Simulation summary

| formula | symmetry | functional | result |
|---|---|---|---|
| MoReSTe<sub>3</sub> | P3m1 | r2SCAN+rVV10 | unit cell volume 142.9 Å³; number of atoms in the cell 6; volume per atom 23.82 Å³ |
| Pt2Mo-type VNi2 | Immm | GGA-PBEsol | cell volume (6 atoms) 65.89 Å³; volume per atom 10.98 Å³ |
| Sc<sub>4</sub>In<sub>2</sub>GaN<sub>7</sub> | R3m | r2SCAN+D3(BJ)-ATM | unit cell volume (hexagonal axes) 477.4 Å³; number of formula units Z 3 |
| YScAlN<sub>3</sub> | Imm2 | r2SCAN meta-GGA | cell volume 139.5 Å³; number of formula units Z 2; volume per atom 11.62 Å³ |
| C<sub>24</sub>H<sub>22</sub>O<sub>12</sub>P<sub>4</sub>Rb<sub>2</sub> | P-1 | r2SCAN+rVV10 | cell volume V (Z = 1) 652.2 Å³ |
| AlIn<sub>2</sub>Se<sub>3</sub> | P1 | HSE06+D3 | unit cell volume 340.9 Å³; number of formula units Z 2 |
| Mg<sub>2</sub>RhIrO<sub>6</sub> | R3 | r2SCAN meta-GGA | unit cell volume (hexagonal axes, 30 atoms) 310.2 Å³ |
| InAlN<sub>2</sub> | P3m1 | PET-MAD-S 1.6 (machine-learned potential) | cell volume V 154.8 Å³; number of atoms in the cell 12 |
| Eu<sub>4</sub>Bi<sub>2</sub>O | I4/mmm | SevenNet-l3i5 (machine-learned potential) | volume of the unit cell 420.1 Å³; number of atoms in the cell 14 |
| LiVPtZn | F-43m | HSE06 hybrid DFT | volume of the unit cell 212.4 Å³; number of formula units Z 4 |
| CsNdTe<sub>2</sub> | R-3m | r2SCAN+rVV10 | unit-cell volume (hexagonal axes, 12 atoms) 493.3 Å³ |
| TaRuPt<sub>4</sub> | F-43m | MACE-MPA-0 (machine-learned potential) | volume of the conventional unit cell (Z = 4) 390.2 Å³ |
| ScAl<sub>2</sub> | P6<sub>3</sub>/mmc | r2SCAN+rVV10 | unit cell volume 214.7 Å³; number of atoms in the cell 12 |
| BiSb(PO<sub>4</sub>)<sub>2</sub> | Pm | r2SCAN+rVV10 | unit cell volume 159.2 Å³; number of atoms in the cell 12; volume per atom 13.27 Å³ |
| Cd<sub>2</sub>Nb<sub>2</sub>O<sub>7</sub> | Ima2 | GGA-PBEsol | cell volume (Z = 4) 558.8 Å³ |
| Er4Pt3Ga | Pmm2 | r2SCAN meta-GGA | unit-cell volume (8 atoms) 172.7 Å³; volume per atom 21.59 Å³ |